Calculated properties

When monoclinic Ag2 Al2 S1 Se1 Te2 (C2) is calculated with r2SCAN meta-GGA, the volume is 26.5 Å³ per atom. We ran HSE12s on W substituting for V (site 2 of 4) in Nb3V8Al (P3m1) (1 in 24) and found that its density of states within about 0.4 eV of the Fermi level is 0.857 states/eV per atom.